First-principles data

formula	symmetry	system	method	remark	result
BaGeO6Te	P312	O vacancy (V_{O})	DD-RSH-CAM	further charges may be stable	trap level Et − Ev (2+/+) 3.81 eV; trap depth Ec − Et (2+/+) 3.25 eV; trap level Et − Ev (+/0) 3.93 eV; donor ionization energy (+/0) 3.13 eV
AsCdPSn	I212121	C at the P position (C_{P})	HSE06	-	acceptor ionization energy (0/−) 0.03 eV; trap depth Ec − Et (0/−) 0.72 eV
Cu2Se3Ti	C2/m	Cu vacancy (V_{Cu}), crystallographic site 4i, (x, y, z) = (0.29, 0, 0.56)	HSE06	-	acceptor ionization energy (0/−) 0.03 eV; trap depth Ec − Et (0/−) 0.81 eV
amorphous La2O3	-	interstitial B, mean over sites	HSE06	this method failed its lab check; a learned potential made the glass	trap level Et − Ev (3+/+) 3.90 eV; trap depth Ec − Et (3+/+) 0.86 eV
In2Se3TeZn	P1	F at the Se position (F_{Se}), Wyckoff position 1a (0.65, 0.62, 0.75)	r²SCAN+rVV10 with HSE06 band edges	-	trap level Et − Ev (+/−) 1.02 eV; trap depth Ec − Et (+/−) 0.63 eV
anorthite (Al2CaO8Si2)	P-1	Li at the Ca position (Li_{Ca}), crystallographic site 2i, (x, y, z) = (0.19, 0.08, 0.08)	r²SCAN with HSE06 band edges	further charges may be stable	acceptor ionization energy (0/−) 1.85 eV; trap depth Ec − Et (0/−) 4.87 eV
Bi2MgO4	C2/m	F at the O position (F_{O}), crystallographic site 4i, (x, y, z) = (0.38, 0, 0.55)	r²SCAN with HSE06 band edges	-	trap level Et − Ev (+/0) 3.02 eV; donor ionization energy (+/0) 0.21 eV; acceptor ionization energy (0/−) 3.10 eV
HfS2	Fd-3m	P at the S position (P_{S})	r²SCAN with HSE06 band edges	further charges may be stable	trap level Et − Ev (3+/−) 0.75 eV; trap depth Ec − Et (3+/−) 0.68 eV
ordered Cd0.2Zn0.8Se0.8S0.2	Imm2	Co at the Zn position (Co_{Zn}), crystallographic site 4d, (x, y, z) = (0, 0.4, 0.02)	r²SCAN with HSE06 band edges	-	trap level Et − Ev (+/0) 0.02 eV; donor ionization energy (+/0) 2.28 eV
MgTiN2	R-3m	N vacancy	r²SCAN with HSE06 band edges	further charges may be stable; By its imaginary polar vibration the perfect crystal would distort at 0 K, and these numbers are for the undistorted form	trap level Et − Ev (3+/2+) 0.80 eV; trap depth Ec − Et (3+/2+) 0.49 eV
As3Sr2Zn2	C2/m	S at the As position (S_{As}), crystallographic site 4i, (x, y, z) = (0.35, 0, 0.71)	HSE06	-	trap level Et − Ev (+/0) 0.64 eV; donor ionization energy (+/0) 0.01 eV
monoclinic ordered AgInSe₁.₅S₀.₅	C2	praseodymium incorporated on the silver sublattice	HSE06	further charges may be stable; 4f levels left out	trap level Et − Ev (2+/+) 1.11 eV; trap depth Ec − Et (2+/+) 0.05 eV; trap level Et − Ev (+/0) 1.15 eV; donor ionization energy (+/0) 0.01 eV